Computed values

Lu2Be17 [R-3m] was studied in r²SCAN, where its volume of the conventional unit cell (hexagonal axes) equals 558.6 Å³ and its number of formula units Z equals 3.

Within PET-OMat-S (machine-learned potential), Zr2Ti2CrN5 [Immm] is found to have a volume of the conventional unit cell (20 atoms) of 213.0 Å³.

VRu5 [P1] was studied in MACE-MPA-0 (machine-learned potential), where its volume of the conventional unit cell equals 83.16 Å³ and its number of atoms in the cell equals 6.

YInS3 [Pnma] was studied in r²SCAN, where its volume of the conventional unit cell (Z = 4) equals 442.5 Å³ and its volume per atom equals 22.12 Å³.

PbSiC2 [P3m1] was studied in r²SCAN, where its volume of the conventional unit cell (4 atoms) equals 56.27 Å³.

Within PBEsol, Pb4Zr2TiSnO12 [I4mm] is found to have a volume of the conventional unit cell of 548.9 Å³, a number of formula units Z of 2 and a volume per atom of 13.72 Å³.

Within rSCAN, SrIrAs [P63/mmc] is found to have a volume of the conventional unit cell of 139.7 Å³ and a number of atoms in the cell of 6.

Within MACE-MPA-0 (machine-learned potential), SrPdCuZn [R3m] is found to have a volume of the conventional unit cell (hexagonal axes) of 264.5 Å³ and a number of atoms in the cell of 12.

LaPtGe3 [I4mm] was studied in AM05, where its volume of the conventional unit cell (10 atoms) equals 197.6 Å³.

Within r²SCAN, Mo2Cr4Al3C3 [C2/c] is found to have a volume of the conventional unit cell (Z = 4) of 567.4 Å³.

Hf2CuAl [Amm2] was studied in vdW-DF3-opt2, where its volume of the conventional unit cell (8 atoms) equals 141.7 Å³ and its volume per atom equals 17.71 Å³.

Sr24NbV15O64 [R3m] was studied in r²SCAN, where its volume of the conventional unit cell (hexagonal axes) equals 4415 Å³ and its number of formula units Z equals 3.

B2 WMo [Pm-3m] was studied in PBEsol, where its volume of the conventional unit cell equals 31.04 Å³ and its number of formula units Z equals 1.

Within r2SCANh, AlSiS3 [C2/m] is found to have a volume of the conventional unit cell of 400.6 Å³ and a number of atoms in the cell of 20.

L12 LuPd3 was studied in HSE06, where its volume of the conventional unit cell equals 67.08 Å³ and its number of atoms in the cell equals 4.

Within r²SCAN, NaGaTe2 [I-42d] is found to have a volume of the conventional unit cell of 541.6 Å³, a number of atoms in the cell of 16 and a volume per atom of 33.85 Å³.

La6MgSn2S14 [P3] was studied in r²SCAN, where its volume of the conventional unit cell equals 563.5 Å³ and its number of formula units Z equals 1.

MgVSe2 [Pmma] was studied in r2SCAN+rVV10, where its volume of the conventional unit cell equals 154.2 Å³ and its number of atoms in the cell equals 8.

MgP4O8 [P-1] was studied in PBEsol, where its volume of the conventional unit cell (Z = 1) equals 165.4 Å³ and its volume per atom equals 12.72 Å³.

Within SCAN, cassiterite (tin dioxide) is found to have a volume of the conventional unit cell (6 atoms) of 72.36 Å³ and a volume per atom of 12.06 Å³.

EuZnIO6 [P312] was studied in r²SCAN, where its volume of the conventional unit cell (9 atoms) equals 116.4 Å³.

CsZn2MnI8 [R-3] was studied in r2SCAN+U+rVV10, where its volume of the conventional unit cell (hexagonal axes, 36 atoms) equals 1340 Å³.

Within PBEsol0, luzonite-type InGa3P4 [P-43m] is found to have a volume of the conventional unit cell of 168.2 Å³ and a number of formula units Z of 1.

Within PBEsol, Ti7C4Bi3 [Immm] is found to have a volume of the conventional unit cell (56 atoms) of 883.1 Å³.

Within r²SCAN, LiCuHfS3 [Cmc21] is found to have a volume of the conventional unit cell of 422.9 Å³ and a number of atoms in the cell of 24.

Within PET-OMat-S (machine-learned potential), Fe3Cu4 [R3] is found to have a volume of the conventional unit cell (hexagonal axes) of 246.8 Å³ and a number of atoms in the cell of 21.

Within r2SCAN+SOC, β-thorium tetrachloride is found to have a volume of the conventional unit cell of 554.5 Å³, a number of formula units Z of 4 and a volume per atom of 27.72 Å³.

RbLiIrCl6 [P312] was studied in MACE-MPA-0 (machine-learned potential), where its volume of the conventional unit cell (Z = 1) equals 273.5 Å³.

Within HSE06, zinc-blende boron phosphide is found to have a volume of the conventional unit cell (8 atoms) of 92.64 Å³ and a volume per atom of 11.58 Å³.

BiSbSe2I2 [P21/m] was studied in r2SCAN+rVV10, where its volume of the conventional unit cell (12 atoms) equals 391.0 Å³.

Ba2Ti7O16 [R-3] was studied in r²SCAN, where its volume of the conventional unit cell (hexagonal axes, 75 atoms) equals 835.5 Å³.

Within PET-OMat-S (machine-learned potential), LiRuF6 [R-3] is found to have a volume of the conventional unit cell (hexagonal axes) of 329.8 Å³ and a number of atoms in the cell of 24.